- TaNi2Cu [Pmmm]: r2SCAN lowest optical-branch frequency at the BZ center (negative for an imaginary mode) 107.4 cm-1